[r2SCAN+rVV10] CsRh6Te2 (space group P4/mmm): bulk modulus = 73 GPa
[SevenNet-l3i5+D3(BJ) (machine-learned potential)] TiSb2O6F2 (space group P-3): bulk modulus = 28 GPa